| Crystal | Symmetry | Case | Method | Remark | Result | expt. |
|---|---|---|---|---|---|---|
| m-zirconia | - | complex of a substitutional Mg impurity at the Zr site and a substitutional Sr impurity at the Zr site | r²SCAN | the host may rearrange around Mg_Zr–Sr_Zr(0); the host may rearrange around Sr_Zr(0) | binding energy ((Mg_{Zr}–Sr_{Zr})^{×} from Mg_{Zr}^{×} + Sr_{Zr}^{×}, energy released on pairing) 0.95 eV | - |
| Ga2O3 | Pbcn | - | r²SCAN | - | crystallographic density D_x 6.63 g/cm3; decomposition energy (negative if stable) 77 meV/atom; atomisation energy per atom 4.85 eV atom⁻¹ | Ga2O3 (C2/m): cohesive energy 4.94 eV per atom (heats of formation); Ga2O3 (α, R-3c): density 6.46 g/cm³ |
| MnTiGeO6 | P42nm | - | r2SCAN+U | - | G 131 GPa; Young's modulus (Y) 332 GPa; ν 0.27; crystallographic density D_x 5.16 g/cm3; incompressibility K 238 GPa; Ranganathan–Ostoja-Starzewski anisotropy index 1.4 | - |
| scheelite-type strontium molybdate | - | pressurized to 4 GPa | HSE06+BSE | - | lowest direct exciton binding energy 1.681 eV; E_opt (first bright exciton) 4.003 eV; RI at 589 nm (incl. excitons) 1.988 | SrMoO4 (I41/a) at ambient pressure: refractive index 1.91 (at 589 nm) |
| T2-MgAl2C2 | - | - | r2SCAN+rVV10 | - | calculated bandgap 2.1 eV | - |
| Sn2Te2Se | R-3m, no. 166 | - | r2SCAN+rVV10 | - | mean net atomic charge of Sn from Bader analysis 0.85 e; mean net atomic charge of Te from Bader analysis -0.46 e; mean net atomic charge of Se from Bader analysis -0.79 e | - |
| LaZnAsN | R3m, no. 160 | - | MACE-MPA-0 (machine-learned potential) | doubtful: it relaxed to a cell whose proportions differ from the given one's by over 8% | min. optical phonon freq. at Γ (imag. as negative) 59.37 cm⁻¹ | - |
| Ba3AsN | P63/mmc, no. 194 | free carriers (electrons) | r2SCAN with spin–orbit coupling | The undoped crystal's own electrons and holes change the coefficient by 10 μV/K or more up to 10¹⁸ per cm³ at 900 K, and the second set's often at heavier doping and lower temperature too. Those values hang on the gap, and on giving electrons and holes the same relaxation time. r2SCAN usually makes a gap too narrow. HSE06 gives these bands a gap of 1.40 eV | thermopower S with 1e+18 carriers/cm³ at 900 K -614 μV K⁻¹; thermopower S with 1e+19 carriers/cm³ at 900 K -429 μV K⁻¹; thermopower S with 1e+20 carriers/cm³ at 900 K -242 μV K⁻¹; thermopower S with 1e+21 carriers/cm³ at 900 K -113 μV K⁻¹ | - |